First-principles data

Formula & Space group & Theory & Result \\
\hline
AsP$_{2}$Pd$_{8}$ & #12 & DFT-r2SCAN & mean Bader basin volume (Pd) 15.3 Å³; mean Bader basin volume (As) 15.0 Å³; mean Bader basin volume (P) 12.4 Å³ \\
C12H18Cu4I4N4 & P-1 & r2SCAN+rVV10 & mean Bader basin volume (N) 11.5 Å³; mean Bader basin volume (H) 6.2 Å³; mean Bader basin volume (Cu) 14.8 Å³; mean Bader basin volume (C) 8.8 Å³; mean Bader basin volume (I) 41.0 Å³ \\
RbTaV2O8 & Pnma & DFT-r2SCAN & mean Bader basin volume (Rb) 27.2 Å³; mean Bader basin volume (Ta) 9.0 Å³; mean Bader basin volume (V) 7.7 Å³; mean Bader basin volume (O) 17.0 Å³ \\
LiMnO$_{4}$P & #63 & r2SCAN+U & mean Bader basin volume (Li) 3.2 Å³; mean Bader basin volume (Mn) 9.8 Å³; mean Bader basin volume (P) 2.8 Å³; mean Bader basin volume (O) 14.3 Å³ \\
BeGeLi$_{2}$O$_{4}$ & #82 & DFT-r2SCAN & mean Bader basin volume (Li) 3.0 Å³; mean Bader basin volume (Be) 1.4 Å³; mean Bader basin volume (Ge) 7.7 Å³; mean Bader basin volume (O) 14.8 Å³ \\